When PtPb4 on AlAs(001) is calculated with r2SCAN with HSE06 band edges (remark: this method failed its lab check), the electron barrier is 1.27 eV and the hole barrier is 0.72 eV.
When a TiC (100) (Fm-3m) contact on In2O3 (100) (Ia-3) is calculated with r2SCAN+rVV10 with HSE06 band edges (remark: this method failed a lab check: a barrier's change between two metals on one substrate), the electron barrier is -0.0837 eV and the hole barrier is 2.69 eV.
When a LuS (100) (Fm-3m) contact on CaTiO3 (010) (Pnma) is calculated with r2SCAN+rVV10 with HSE06 band edges (remark: this method failed a lab check: a barrier's change between two metals on one substrate), the electron barrier is 0.16 eV and the hole barrier is 3.77 eV.
When ZrNi3/AlP (001) is calculated with r2SCAN with HSE06 band edges (remark: this method failed its lab check), the electron barrier is 0.52 eV and the hole barrier is 1.73 eV.
We ran r2SCAN with HSE06 band edges on Tl/GaSb (001) (remark: this method failed a lab check: a barrier's change between two contacts on one III–V crystal; this method failed a lab check: a barrier's change between two nitrides or other such compounds on Si or Ge) and found that its electron barrier is 0.507 eV and its hole barrier is 0.0306 eV.
When C occupying the Si site at the junction of C49 TiSi2(010) with Si(001) (1.69×10¹⁴ atoms/cm²) is calculated with DFT-HSE06 (remark: another sort of site lies lower; a lone dopant may differ; an idealized interface; the same calculation in r2SCAN failed its lab check), the electron barrier is 0.58 eV and the hole barrier is 0.57 eV.
We ran r2SCAN with HSE06 band edges on LaOs2/c-BN (001) (remark: this method failed its lab check) and found that its electron barrier is 4.23 eV and its hole barrier is 1.55 eV.
We ran r2SCAN with hybrid band edges on the B0.8Y0.2O1.5/4H-SiC interface (remark: a learned potential made the glass; this method failed a lab check: barrier for electrons) and found that its electron barrier is 2.699 eV.
When a TaAs2 (10-1) (C2/m) contact on CuI (10-10) (P6_3mc) is calculated with r2SCAN+rVV10 with HSE06 band edges (remark: this method failed a lab check: a barrier's change between two metals on one substrate), the electron barrier is 2.14 eV and the hole barrier is 0.458 eV.
When the ErScO3/4H-SiC interface is calculated with r2SCAN with hybrid band edges (remark: a learned potential made the glass; this method failed a lab check: barrier for electrons; 4f levels left out), the electron barrier is 0.0400 eV.
We ran r2SCAN+rVV10 with HSE06 band edges on Pnma Ni2Si(100) on C2/c YNbO4(010) (remark: this method failed a lab check: a barrier's change between two metals on one substrate) and found that its electron barrier is 0.83 eV and its hole barrier is 4.35 eV.
When BaSi on Si(001), with segregated P is calculated with r2SCAN with HSE06 band edges (remark: this method failed its lab check), the electron barrier is 0.30 eV and the hole barrier is 0.82 eV.
When Re (0001) in contact with ZnO (11−20) (wurtzite structure) is calculated with r2SCAN+rVV10 with HSE06 band edges (remark: the interface didn't stay intact), the electron barrier is -0.27 eV.
When NiGe on InP(110) is calculated with r2SCAN with HSE06 band edges (remark: this method failed a lab check: a barrier's change between two contacts on one III–V crystal; this method failed a lab check: a barrier's change between two nitrides or other such compounds on Si or Ge), the electron barrier is 0.25 eV and the hole barrier is 1.08 eV.
When IrSn2/c-BN (110) is calculated with r2SCAN with HSE06 band edges (remark: this method failed its lab check), the electron barrier is 2.44 eV and the hole barrier is 3.34 eV.
We ran r2SCAN with HSE06 band edges on LaRh3/GaN (10-10) (remark: this method failed its lab check) and found that its electron barrier is 1.34 eV and its hole barrier is 1.81 eV.
We ran r2SCAN with HSE06 band edges on Ba/InGaAs2 (110) (remark: this method failed a lab check: a barrier's change between two contacts on one III–V crystal; this method failed a lab check: a barrier's change between two nitrides or other such compounds on Si or Ge) and found that its electron barrier is -0.263 eV and its hole barrier is 0.782 eV.
When PtSi on SiGe(001) is calculated with r2SCAN with HSE06 band edges, the electron barrier is 0.909 eV and the hole barrier is 0.126 eV.
When Ru2Si on ZnTe(001) is calculated with r2SCAN with HSE06 band edges (remark: this method failed a lab check: a barrier's change between two contacts on one III–V crystal; this method failed a lab check: a barrier's change between two nitrides or other such compounds on Si or Ge), the electron barrier is 1.53 eV and the hole barrier is 0.43 eV.
We ran r2SCAN+rVV10 with HSE06 band edges on a TiRu (110) (Pm-3m) contact on BaSb2O6 (10-11) (P-31m) (remark: this method failed a lab check: a barrier's change between two metals on one substrate) and found that its electron barrier is 0.688 eV and its hole barrier is 4.18 eV.
We ran r2SCAN+rVV10 with HSE06 band edges on a Sb2Te (0001) (P-3m1) contact on Ga2AsP (100) (P-4m2) [zincblende (110)] (remark: this method failed a lab check: a barrier's change between two metals on one substrate) and found that its electron barrier is 1.31 eV and its hole barrier is 0.445 eV.
We ran r2SCAN+rVV10 with HSE06 band edges on ML arsenene/TiS2 (remark: this method failed a lab check: a barrier's change between two contacts, against spectra) and found that its electron barrier is 1.964 eV and its hole barrier is 0.141 eV.
When a CuAl2 (110) (I4/mcm) contact on MgF2 (101) (P4_2/mnm), coincidence cell 2 is calculated with r2SCAN+rVV10 with HSE06 band edges (remark: this method failed a lab check: a barrier's change between two metals on one substrate), the electron barrier is 2.75 eV and the hole barrier is 6.88 eV.
When a SrGa4 (101) (I4/mmm) contact on AlF3 (11-20) (R-3c) is calculated with r2SCAN+rVV10 with HSE06 band edges (remark: this method failed a lab check: a barrier's change between two metals on one substrate), the electron barrier is 1.68 eV and the hole barrier is 9.07 eV.
We ran r2SCAN+rVV10 with HSE06 band edges on a Pt (110) (Fm-3m) contact on SrAu2O4 (110) (I4_1/a) (remark: this method failed a lab check: a barrier's change between two metals on one substrate) and found that its electron barrier is 1.39 eV and its hole barrier is 1.74 eV.
We ran r2SCAN with HSE06 band edges on Zr3Ga2/c-BN (110) (remark: this method failed its lab check) and found that its electron barrier is 2.88 eV and its hole barrier is 2.90 eV.
We ran r2SCAN+rVV10 with HSE06 band edges on P42/mnm RuO2(110) on Fm-3m LiBr(100) (remark: this method failed a lab check: a barrier's change between two metals on one substrate) and found that its electron barrier is 4.34 eV and its hole barrier is 1.80 eV.
We ran r2SCAN with HSE06 band edges on Ni2Si/Si (111), with Ge segregated at the interface (remark: this method failed its lab check) and found that its electron barrier is 0.30 eV and its hole barrier is 0.82 eV.
When a Pd3B (001) (Pnma) contact on La2Si2O7 (011) (P2_1/c) is calculated with r2SCAN+rVV10 with HSE06 band edges (remark: this method failed a lab check: a barrier's change between two metals on one substrate), the electron barrier is 4.12 eV and the hole barrier is 2.83 eV.
We ran r2SCAN with HSE06 band edges on Mo/AlAs (110) (remark: this method failed a lab check: a barrier's change between two contacts on one III–V crystal; this method failed a lab check: a barrier's change between two nitrides or other such compounds on Si or Ge) and found that its electron barrier is 0.82 eV and its hole barrier is 1.17 eV.
We ran r2SCAN with HSE06 band edges on CoSi on Si(111), with segregated Se (remark: this method failed its lab check) and found that its electron barrier is 0.26 eV and its hole barrier is 0.86 eV.
When a SrMg (110) (Pm-3m) contact on ZnS (110) (F-43m) is calculated with r2SCAN+rVV10 with HSE06 band edges (remark: this method failed a lab check: a barrier's change between two metals on one substrate), the electron barrier is 1.36 eV and the hole barrier is 2.05 eV.